First-principles data

| crystal | symmetry | theory | result |
|---|---|---|---|
| Sn2Te3 | R-3m | rev-vdW-DF2 | volume of the unit cell (hexagonal axes, 15 atoms) 476.9 Å³ |
| In$_{6}$N$_{5}$P | P3m1 | GFN1-xTB (tight binding) | unit cell volume 225.4 Å³; number of atoms in the cell 12 |
| Mo$_{3}$Ce$_{2}$O$_{12}$ | C2/c | DFT-r2SCAN | volume of the unit cell (68 atoms) 1010 Å³; volume per atom 14.85 Å³ |
| HgBiLi$_{3}$S$_{4}$ | Cm | r2SCAN+rVV10 | conventional cell volume (Z = 4) 769.0 Å³; volume per atom 21.36 Å³ |
| cristobalite-like boron phosphate | - | PET-OMAD-S (machine-learned potential) | volume of the unit cell 128.5 Å³; number of atoms in the cell 12 |
| Al3GaS4Te2 | Cm | SevenNet-0 (machine-learned potential) | volume of the conventional unit cell 518.1 Å³; number of formula units Z 2; volume per atom 25.90 Å³ |
| hcp Cu | P63/mmc | DFT-r2SCAN | cell volume V (2 atoms) 22.98 Å³; volume per atom 11.49 Å³ |
| RuTiPbNaO$_{6}$ | F$\bar{4}$3m | r2SCAN+rVV10 | unit cell volume 465.2 Å³; number of atoms in the cell 40 |
| TlYTe$_{2}$ | R$\bar{3}$m | DFT-PBEsol | volume of the conventional unit cell (hexagonal axes) 395.5 Å³; number of formula units Z 3; volume per atom 32.96 Å³ |
| MoW | P4/nmm | EAM (force field) | volume of the unit cell 126.8 Å³; number of formula units Z 4 |
| AlInCu | F$\bar{4}$3m | SevenNet-0 (machine-learned potential) | cell volume 226.9 Å³; number of formula units Z 4 |
| Janus SnSSe | - | PBE+D3(BJ) | cell volume V 72.09 Å³; number of atoms in the cell 3 |
| Ga$_{4}$InAgSe$_{8}$ | P1 | r2SCAN+rVV10 | volume of the unit cell (Z = 1) 354.8 Å³ |
| FeSi-type osmium monosilicide | P2$_{1}$3 | PBE0 | volume of the unit cell 106.5 Å³; number of atoms in the cell 8 |
| ZnTe (zinc telluride) | - | MACE-MPA-0 (machine-learned potential) | cell volume V 238.9 Å³; number of formula units Z 4 |
| CN | Pnnm | MACE-MPA-0 (machine-learned potential) | unit cell volume 50.28 Å³; number of formula units Z 4 |
| LaAuCuGa2 | P4/nmm | SevenNet-l3i5 (machine-learned potential) | cell volume 199.7 Å³; number of formula units Z 2; volume per atom 19.97 Å³ |
| SrZnO$_{2}$ (strontium zinc oxide) | P4/nmm | DFT-r2SCAN | volume of the unit cell (8 atoms) 125.5 Å³ |
| AuCo$_{2}$Zr$_{2}$ | Immm | DFT-PBEsol | cell volume 159.4 Å³; number of atoms in the cell 10 |
| Sn$_{3}$In$_{4}$O$_{12}$ | P1 | MACE-MPA-0 (machine-learned potential) | conventional cell volume (19 atoms) 239.3 Å³; volume per atom 12.59 Å³ |
| CrB-type AlHf | - | r2SCAN+rVV10 | unit cell volume (8 atoms) 149.1 Å³ |
| Ta$_{2}$Li$_{4}$O$_{7}$ | I4/mmm | DFT-r2SCAN | volume of the conventional unit cell 286.0 Å³; number of formula units Z 2 |
| Cr$_{8}$FeMg$_{3}$O$_{16}$ | P1 | r2SCAN+U | unit cell volume (28 atoms) 292.0 Å³; volume per atom 10.43 Å³ |
| Al$_{2}$InSc$_{4}$N$_{7}$ | R3m | DFT-r2SCAN | unit cell volume (hexagonal axes, Z = 3) 448.2 Å³; volume per atom 10.67 Å³ |